Q: What does r2SCAN meta-GGA give for aluminum replacing germanium neighboring an interstitial hydrogen atom in rutile GeO<sub>2</sub>?
A: The binding energy (positive = bound) for Al<sub>Ge</sub>′ + H<sub>i</sub><sup>•</sup> ⇌ (Al<sub>Ge</sub>-H<sub>i</sub>)<sup>×</sup> is 0.57 eV.

Task: estimate the r2SCAN meta-GGA result for Ca<sub>3</sub>P<sub>14</sub> [P2<sub>1</sub>/c].
Answer: E above hull 40 meV per atom, E<sub>coh</sub> 3.66 eV atom⁻¹ and crystal density 2.38 g/cm3

Q: What does LAK give for Cd<sub>4</sub>OS<sub>3</sub> [Pmn2<sub>1</sub>] ([100] axis strained uniaxially by +3%)?
A: The calculated direct gap E<sub>g</sub>,dir is 1.408 eV.

Task: estimate the DFT (PBEsol) result for La<sub>2</sub>CuGaAl<sub>6</sub> [P4mm].
Answer: bulk modulus B 82 GPa

Q: What does r2SCAN meta-GGA give for MgHgZn<sub>2</sub>S<sub>4</sub> [I-42m] (at T = 300 K)?
A: The grain-interior phonon thermal conductivity parallel to a at 100 nm grain size is 2.2 W/m·K, the intragrain lattice thermal conductivity along b for a grain size of 100 nm is 2.2 W/m·K and the lattice thermal conductivity along the c axis within a single 100 nm grain is 1.6 W/m·K.

Q: What does HSE06 + spin-orbit coupling give for BaCuScS<sub>3</sub> [Cmcm]?
A: The intrinsic Seebeck coefficient at 900 K with DOS scattering is -598 uV/K.

Task: estimate the r2SCAN meta-GGA result for MgAg<sub>2</sub>Ga<sub>6</sub> [P6/mmm].
Answer: reflectance at 450 nm 84 %, reflectance at 550 nm 87 %, reflectance at 633 nm 89 % and reflectance at 650 nm 89 %

Q: What does OFR2 give for CdRhPdZn [F-43m]?
A: The E<sub>f</sub> is -0.32 eV atom⁻¹.

Task: estimate the r²SCAN+rVV10 result for Fm-3m Fe3Si(111) on P-3m1 La2O2S(0001) (remark: this method failed a lab check: work of separation).
Answer: ideal work of separation 2.45 J/m2

Q: What does r²SCAN+rVV10 give for the LaNi<sub>2</sub>(110)/Y<sub>2</sub>O<sub>3</sub>(110) interface?
A: The closest atomic contact across the interface is 1.95 Å and the interface dipole barrier is 0.529 eV.

Q: What does r2SCAN meta-GGA give for K2PdV2O7 [C2/c]?
A: The magnetization M is 0.00 Bohr magnetons per atom.

Task: estimate the r²SCAN+rVV10 result for KBaI<sub>3</sub> [Cmcm].
Answer: E above hull 53 meV per atom, E<sub>coh</sub> 3.38 eV atom⁻¹, crystal density 3.98 g/cm3 and SOC-corrected formation energy -1.866 eV atom⁻¹

Task: estimate the r²SCAN+rVV10 result for Ba3YScS6 [R-3c].
Answer: electron effective mass 1.10 mₑ

Task: estimate the r2SCAN meta-GGA result for a (111)-oriented surface of aluminate sodalite Ca<sub>4</sub>Al<sub>6</sub>O<sub>12</sub>Te (remark: may be polar).
Answer: E<sub>surf</sub> 1.41 J/m2

Task: estimate the r2SCAN meta-GGA result for BaCaSn [Pnma].
Answer: root-mean-square displacement of barium atoms along a at 298 K 0.124 Å, r.m.s. amplitude of vibration of barium parallel to the b axis at 298 K 0.128 Å, rms vibrational amplitude of barium in the c direction at 298 K 0.128 Å, root-mean-square displacement of calcium atoms along a at 298 K 0.122 Å, r.m.s. amplitude of vibration of calcium parallel to the b axis at 298 K 0.114 Å and rms vibrational amplitude of calcium in the c direction at 298 K 0.118 Å

Task: estimate the r²SCAN+rVV10 result for La<sub>2</sub>YScSe<sub>6</sub> [P2<sub>1</sub>/c] (at T = 600 K).
Answer: grain-interior phonon thermal conductivity parallel to a at 100 nm grain size 0.64 W/m·K, intragrain lattice thermal conductivity along b for a grain size of 100 nm 0.85 W/m·K and lattice thermal conductivity along the c axis within a single 100 nm grain 0.75 W/m·K